Simulation summary

When Rb6Hg3F14 (space group P3) is calculated with r2SCAN meta-GGA, the saturation magnetisation μ_0M_s is 0.046 T.